Computed values

Ga2Te5 (Cmc21) | r²SCAN+rVV10 | rms displacement along one axis at 0 K (Ga): 0.048 Å | rms displacement along one axis at 0 K (Te): 0.043 Å
GaAl3Sb4 (P-4m2) | GGA-PBEsol | transverse speed of sound in a polycrystal: 2.546 km/s | elastic Debye temperature: 274.0 K